Computed values

1. YbAc2Mg (No. 225): DFT (r2SCAN) interband part of Im ε(ω) at a photon energy of 0.5 eV 51, interband part of Im ε(ω) at a photon energy of 0.75 eV 44, interband part of Im ε(ω) at a photon energy of 1 eV 32, interband part of Im ε(ω) at a photon energy of 1.25 eV 32, interband part of Im ε(ω) at a photon energy of 1.5 eV 21, interband part of Im ε(ω) at a photon energy of 2 eV 21
2. Y3Mg3CuAg2 (No. 189): DFT (r2SCAN) interband part of Im ε(ω) at a photon energy of 3 eV 7.0, interband part of Im ε(ω) at a photon energy of 5 eV 5.5
3. Sr2Pd4CuAs3 (No. 115): DFT (r2SCAN) interband part of Im ε(ω) at a photon energy of 3 eV 8.4, interband part of Im ε(ω) at a photon energy of 5 eV 5.5
4. Ta3Fe2 (No. 123): DFT (r2SCAN) interband part of Im ε(ω) at a photon energy of 0.5 eV 73, interband part of Im ε(ω) at a photon energy of 0.75 eV 60, interband part of Im ε(ω) at a photon energy of 1 eV 44, interband part of Im ε(ω) at a photon energy of 1.25 eV 33, interband part of Im ε(ω) at a photon energy of 1.5 eV 29, interband part of Im ε(ω) at a photon energy of 2 eV 22
5. TiMn3Ga2C2 (No. 156): DFT (r2SCAN) interband part of Im ε(ω) at a photon energy of 0.5 eV 57, interband part of Im ε(ω) at a photon energy of 0.75 eV 39, interband part of Im ε(ω) at a photon energy of 1 eV 27, interband part of Im ε(ω) at a photon energy of 1.25 eV 25, interband part of Im ε(ω) at a photon energy of 1.5 eV 25, interband part of Im ε(ω) at a photon energy of 2 eV 25
6. Sr2Pd3Bi4 (No. 69): r2SCAN+rVV10 interband part of Im ε(ω) at a photon energy of 0.5 eV 45, interband part of Im ε(ω) at a photon energy of 0.75 eV 38, interband part of Im ε(ω) at a photon energy of 1 eV 28, interband part of Im ε(ω) at a photon energy of 1.25 eV 23, interband part of Im ε(ω) at a photon energy of 1.5 eV 24, interband part of Im ε(ω) at a photon energy of 2 eV 17
7. SrLa3Ir8 (No. 160): DFT (r2SCAN) interband part of Im ε(ω) at a photon energy of 0.5 eV 65, interband part of Im ε(ω) at a photon energy of 0.75 eV 62, interband part of Im ε(ω) at a photon energy of 1 eV 54, interband part of Im ε(ω) at a photon energy of 1.25 eV 65, interband part of Im ε(ω) at a photon energy of 1.5 eV 57, interband part of Im ε(ω) at a photon energy of 2 eV 34
8. VNi2Pt (No. 119): DFT (r2SCAN) interband part of Im ε(ω) at a photon energy of 3 eV 21, interband part of Im ε(ω) at a photon energy of 5 eV 5.7
9. Ca2RhGa12 (P4/mmm): DFT (r2SCAN) interband part of Im ε(ω) at a photon energy of 0.5 eV 48, interband part of Im ε(ω) at a photon energy of 0.75 eV 41, interband part of Im ε(ω) at a photon energy of 1 eV 34, interband part of Im ε(ω) at a photon energy of 1.25 eV 29, interband part of Im ε(ω) at a photon energy of 1.5 eV 27, interband part of Im ε(ω) at a photon energy of 2 eV 28
10. Zr5Sn3P (No. 193): DFT (r2SCAN) interband part of Im ε(ω) at a photon energy of 3 eV 13, interband part of Im ε(ω) at a photon energy of 5 eV 12
11. Y2CuGa5 (No. 107): DFT (r2SCAN) interband part of Im ε(ω) at a photon energy of 3 eV 13, interband part of Im ε(ω) at a photon energy of 5 eV 7.4
12. Na5Sn2 (R-3m): DFT (r2SCAN) interband part of Im ε(ω) at a photon energy of 3 eV 12, interband part of Im ε(ω) at a photon energy of 5 eV 2.8
13. Sc6C2SeS3 (No. 12): DFT (r2SCAN) interband part of Im ε(ω) at a photon energy of 3 eV 6.3, interband part of Im ε(ω) at a photon energy of 5 eV 8.1
14. In2Ta2NbSe6 (R32): DFT (r2SCAN) interband part of Im ε(ω) at a photon energy of 0.5 eV 2.4, interband part of Im ε(ω) at a photon energy of 0.75 eV 0.93, interband part of Im ε(ω) at a photon energy of 1 eV 4.0, interband part of Im ε(ω) at a photon energy of 1.25 eV 4.4, interband part of Im ε(ω) at a photon energy of 1.5 eV 9.6, interband part of Im ε(ω) at a photon energy of 2 eV 6.0
15. Sc3Ni3Al (No. 63): DFT (r2SCAN) interband part of Im ε(ω) at a photon energy of 0.5 eV 90, interband part of Im ε(ω) at a photon energy of 0.75 eV 58, interband part of Im ε(ω) at a photon energy of 1 eV 38, interband part of Im ε(ω) at a photon energy of 1.25 eV 28, interband part of Im ε(ω) at a photon energy of 1.5 eV 22, interband part of Im ε(ω) at a photon energy of 2 eV 17
16. YAg2GeSe4 (Cm): DFT (r2SCAN) interband part of Im ε(ω) at a photon energy of 3 eV 11, interband part of Im ε(ω) at a photon energy of 5 eV 7.3
17. Ba2In7Sn (P-4m2): DFT (r2SCAN) interband part of Im ε(ω) at a photon energy of 0.5 eV 34, interband part of Im ε(ω) at a photon energy of 0.75 eV 33, interband part of Im ε(ω) at a photon energy of 1 eV 27, interband part of Im ε(ω) at a photon energy of 1.25 eV 29, interband part of Im ε(ω) at a photon energy of 1.5 eV 26, interband part of Im ε(ω) at a photon energy of 2 eV 24
18. ScZrFe2 (No. 225): DFT (r2SCAN) interband part of Im ε(ω) at a photon energy of 0.5 eV 37, interband part of Im ε(ω) at a photon energy of 0.75 eV 30, interband part of Im ε(ω) at a photon energy of 1 eV 29, interband part of Im ε(ω) at a photon energy of 1.25 eV 39, interband part of Im ε(ω) at a photon energy of 1.5 eV 37, interband part of Im ε(ω) at a photon energy of 2 eV 25
19. CaAgAu2Zn4 (No. 166): DFT (r2SCAN) interband part of Im ε(ω) at a photon energy of 3 eV 6.6, interband part of Im ε(ω) at a photon energy of 5 eV 5.0
20. Mg2NiSi (No. 194): DFT (r2SCAN) interband part of Im ε(ω) at a photon energy of 0.5 eV 23, interband part of Im ε(ω) at a photon energy of 0.75 eV 9.9, interband part of Im ε(ω) at a photon energy of 1 eV 8.1, interband part of Im ε(ω) at a photon energy of 1.25 eV 7.1, interband part of Im ε(ω) at a photon energy of 1.5 eV 17, interband part of Im ε(ω) at a photon energy of 2 eV 17
21. MgRh2Zn2 (No. 127): DFT (r2SCAN) interband part of Im ε(ω) at a photon energy of 3 eV 9.2, interband part of Im ε(ω) at a photon energy of 5 eV 8.2
22. Y3AuN (No. 221): DFT (r2SCAN) interband part of Im ε(ω) at a photon energy of 3 eV 8.3, interband part of Im ε(ω) at a photon energy of 5 eV 6.1
23. HfZr (Pmma): DFT (r2SCAN) interband part of Im ε(ω) at a photon energy of 3 eV 18, interband part of Im ε(ω) at a photon energy of 5 eV 6.9
24. V2WRu9 (No. 160): DFT (r2SCAN) interband part of Im ε(ω) at a photon energy of 3 eV 33, interband part of Im ε(ω) at a photon energy of 5 eV 10
25. La4YSb5 (No. 87): r2SCAN+rVV10 interband part of Im ε(ω) at a photon energy of 3 eV 11, interband part of Im ε(ω) at a photon energy of 5 eV 10
26. Pt3Sn2 (No. 63): DFT (r2SCAN) interband part of Im ε(ω) at a photon energy of 3 eV 14, interband part of Im ε(ω) at a photon energy of 5 eV 8.1
27. La5Ge5Si2 (C2/m): DFT (r2SCAN) interband part of Im ε(ω) at a photon energy of 3 eV 13, interband part of Im ε(ω) at a photon energy of 5 eV 8.7
28. Mg2AlGe (P21/m): DFT (r2SCAN) interband part of Im ε(ω) at a photon energy of 3 eV 20, interband part of Im ε(ω) at a photon energy of 5 eV 4.2
29. Y4Rh7Sn6 (No. 229): DFT (r2SCAN) interband part of Im ε(ω) at a photon energy of 3 eV 13, interband part of Im ε(ω) at a photon energy of 5 eV 8.2
30. AgZnGa6 (C2/m): DFT (r2SCAN) interband part of Im ε(ω) at a photon energy of 0.5 eV 178, interband part of Im ε(ω) at a photon energy of 0.75 eV 100, interband part of Im ε(ω) at a photon energy of 1 eV 77, interband part of Im ε(ω) at a photon energy of 1.25 eV 64, interband part of Im ε(ω) at a photon energy of 1.5 eV 50, interband part of Im ε(ω) at a photon energy of 2 eV 31
31. YAuBi2 (No. 139): r2SCAN+rVV10 interband part of Im ε(ω) at a photon energy of 0.5 eV 63, interband part of Im ε(ω) at a photon energy of 0.75 eV 42, interband part of Im ε(ω) at a photon energy of 1 eV 39, interband part of Im ε(ω) at a photon energy of 1.25 eV 31, interband part of Im ε(ω) at a photon energy of 1.5 eV 32, interband part of Im ε(ω) at a photon energy of 2 eV 31
32. AuSnIrS3 (No. 63): DFT (r2SCAN) interband part of Im ε(ω) at a photon energy of 3 eV 11, interband part of Im ε(ω) at a photon energy of 5 eV 8.7